DFT results

Calculations on Sn replacing Ti in dititanium carbide (Ti2C) in #141 (1/16 substitution) with r2SCAN+SOC (remark: doubtful: it includes the strain energy of another functional's geometry) yield a ΔE_sub of 2.59 eV.
With rMS-RPBEl, we obtain for Ni replacing Cu in AuCuIn intermetallic in #107 (1/9 substitution) (remark: doubtful: it includes the strain energy of another functional's geometry) a ΔE_sub of 0.05 eV.